First-principles data

Within r2SCAN+SOC, Sc3GaS6 in Cmc21 is found to have a spin-orbit-induced spin splitting in the valence band of 0.00 meV and a CB spin splitting of 0.00 meV. Within HSE06+SOC, ordered Mg0.5Zn0.5SnAs2 in I-4 is found to have an intrinsic a-axis thermopower at 600 K of -555 uV/K, an intrinsic a-axis thermopower at 900 K of -360 uV/K, an intrinsic Scc(600 K) of -542 uV/K and an intrinsic Scc(900 K) of -342 uV/K. Within HSE, BaCd2O3 in Immm is found to have a calculated bandgap energy of 1.56 eV. CeMoO4Cl in P21/c was studied in HSE, where its calculated smallest direct gap equals 2.70 eV. The (11-20) surface of CrMoCN in P3m1 (7.0 Å film) was studied in GGA-PBEsol, where its mean distance to the closest neighbouring atom equals 1.952 angstrom, its film thickness t from the outermost nuclear positions equals 5.486 angstrom and its closest atom–atom distance equals 1.858 angstrom. Au(100)/ZnGa2Se4(001) was studied in r2SCAN+rVV10 with HSE06 band edges (remark: this method failed a lab check: a barrier's change between two metals on one substrate), where its barrier height ΦBn equals 1.49 eV and its barrier height ΦBp equals 0.934 eV. Within GGA-PBEsol, the (010) facet of ordered Mg0.5Cd0.5Se in Cm (slab thickness = 4.3 Å) is found to have a surface formation energy of 0.36 J/m². Within r²SCAN, Ag3RhBr2F6 in C2/m is found to have an average partial charge on silver by Bader partitioning of 0.78 e, an average partial charge on rhodium by Bader partitioning of 1.96 e, an average partial charge on bromine by Bader partitioning of -0.30 e and an average partial charge on fluorine by Bader partitioning of -0.62 e. Within r²SCAN, LaPtGe2 in Immm is found to have an interband imaginary permittivity ε″ at 0.5 eV of 38, an interband imaginary permittivity ε″ at 0.75 eV of 29, an interband imaginary permittivity ε″ at 1 eV of 19, an interband imaginary permittivity ε″ at 1.25 eV of 19, an interband imaginary permittivity ε″ at 1.5 eV of 21 and an interband imaginary permittivity ε″ at 2 eV of 17. Mg on Cu's site in Cu2CdGeTe4 in I-42m was studied in r2SCAN+rVV10 with HSE06 band edges, where its (0/+1) CTL above the VBM equals 0.67 eV and its donor ionization energy (0/+1) equals 0.02 eV. Within r²SCAN, Y3Rh2Ga4 in C2/m is found to have a resistivity × MFP, worst axis of 28.9 ×10⁻¹⁶ Ω m². K2Cd2Si2O7 in P-31m was studied in r²SCAN, where its calculated smallest direct gap equals 3.70 eV.